First-principles data

crystal & symmetry & functional & result \\
\hline
SnBi$_2$PbO$_6$ & R3, no. 146 & DFT (PBEsol) & cell volume V (hexagonal axes, 60 atoms) 949.7 Å³ \\
BaPdMnGa & R3m, no. 160 & DFT (r2SCAN) & unit-cell volume (hexagonal axes, Z = 3) 300.0 Å³ \\
Nb$_4$TaMo & P-3m1, no. 164 & DFT (r2SCAN) & cell volume V 105.3 Å³; number of atoms in the cell 6 \\
CaRhZn$_2$ & R3m, no. 160 & DFT (PBEsol) & conventional cell volume (hexagonal axes) 237.2 Å³; number of formula units Z 3 \\
CsSn$_2$I$_5$ & I4/mcm, no. 140 & r2SCAN+rVV10 & unit cell volume (Z = 4) 1297 Å³; volume per atom 40.53 Å³ \\
ScAl$_3$N$_4$ & Cm, no. 8 & PET-OMat-S (machine-learned potential) & conventional cell volume 185.3 Å³; number of atoms in the cell 16; volume per atom 11.58 Å³ \\
AgIn$_3$As$_2$S$_2$ & P-4m2, no. 115 & HSE06+D3 & unit cell volume (8 atoms) 204.0 Å³ \\
CsMnO(TeO$_3$) & C2/m, no. 12 & r2SCAN+U & unit-cell volume (Z = 4) 517.4 Å³; volume per atom 18.48 Å³ \\
Cs4Br3I & Cmmm & BEEF-vdW & conventional cell volume 874.3 Å³; number of atoms in the cell 16 \\
BiAuO2 & C2/c & DFT (r2SCAN) & unit-cell volume (Z = 4) 305.8 Å³ \\
MnPtI$_6$ & R-3, no. 148 & r2SCAN+U+rVV10 & unit cell volume (hexagonal axes, 24 atoms) 793.7 Å³ \\
PtSn$_2$ & P-3m1, no. 164 & r2SCAN+rVV10 & cell volume V (3 atoms) 68.55 Å³ \\